DFT results

Calculations on orthorhombic Mn6Pd5Ni (space group Immm) with PET-OMat-S (machine-learned potential) (remark: not the ground state) yield a volume of 14.7 Å³/atom.